DFT results

Calculations on Na2PdAs2 (Cmcm) with r2SCAN yield a cell volume of 455.8 Å³, a number of formula units Z of 4 and a volume per atom of 22.79 Å³.
Calculations on rock-salt rubidium fluoride (#225) with RPBE yield a cell volume V (Z = 4) of 204.7 Å³.
Calculations on MgCa2AsSb (#36) with PET-OMAD-S (machine-learned potential) yield a conventional cell volume of 543.2 Å³ and a number of formula units Z of 4.
With r2SCAN, we obtain for Al2S2Se (#9) (remark: doubtful: two programs disagree under PBEsol) a unit cell volume (Z = 4) of 465.9 Å³.
With r2SCAN+rVV10, we obtain for CdHg4S5 (#156) a volume of the unit cell of 510.0 Å³ and a number of formula units Z of 2.
With HSE06, we obtain for Cu5LaF8 (#119) (remark: doubtful: two programs disagree under PBEsol) a cell volume (Z = 2) of 439.6 Å³ and a volume per atom of 15.70 Å³.
With r2SCAN, we obtain for BiMgK (#129) a unit cell volume of 201.4 Å³ and a number of formula units Z of 2.
With r2SCAN+rVV10, we obtain for CdKAs (#194) a conventional cell volume of 173.7 Å³ and a number of atoms in the cell of 6.
Calculations on PtBa2LiO6 (#123) with SevenNet-0 (machine-learned potential) yield a unit cell volume (10 atoms) of 138.4 Å³ and a volume per atom of 13.84 Å³.
With SevenNet-0 (machine-learned potential), we obtain for AgAu2RhSc4 (#166) a volume of the conventional unit cell (hexagonal axes, Z = 3) of 463.7 Å³ and a volume per atom of 19.32 Å³.
With PBEsol, we obtain for LiMg14BiO16 (P4/mmm) a conventional cell volume (Z = 1) of 318.0 Å³.
Calculations on Mn2FeCo3P3 (Amm2) with PBEsol yield a unit cell volume (18 atoms) of 193.1 Å³.
Calculations on Be4W2H12C3O8F4 (#36) with r2SCAN+rVV10 yield a cell volume (Z = 4) of 1312 Å³ and a volume per atom of 9.940 Å³.
With r2SCAN, we obtain for CuRh4Ni4 (#139) a unit cell volume (18 atoms) of 222.1 Å³.
With MACE-MPA-0 (machine-learned potential), we obtain for Au2Mn (#139) a unit cell volume (6 atoms) of 103.5 Å³.
Calculations on GaBa2K2Ge2 (#59) with r2SCAN yield a volume of the conventional unit cell of 1137 Å³, a number of formula units Z of 4 and a volume per atom of 40.59 Å³.
With r2SCAN+rVV10, we obtain for CdMgSrBr6 (#163) a conventional cell volume (18 atoms) of 550.3 Å³.
With LDA, we obtain for scheelite-type rubidium pertechnetate a unit cell volume (Z = 4) of 395.6 Å³.
Calculations on Mn2CuO6 (#162) with r2SCAN+U+rVV10 yield a unit cell volume of 84.06 Å³ and a number of atoms in the cell of 9.
With MACE-MPA-0 (machine-learned potential), we obtain for PdIr4Sc5 (#123) a cell volume V (10 atoms) of 170.5 Å³ and a volume per atom of 17.05 Å³.
Calculations on hexagonal close-packed rhenium with MACE-MPA-0 (machine-learned potential) yield a unit cell volume (2 atoms) of 30.37 Å³.
With SCAN, we obtain for alpha-KLuW a cell volume of 611.0 Å³ and a number of formula units Z of 4.
Calculations on RuLa2Se (#123) with PBEsol yield a volume of the unit cell of 102.6 Å³, a number of formula units Z of 1 and a volume per atom of 25.66 Å³.
Calculations on Lu2TeO6 (P212121) with r2SCAN yield a unit cell volume of 454.7 Å³, a number of formula units Z of 4 and a volume per atom of 12.63 Å³.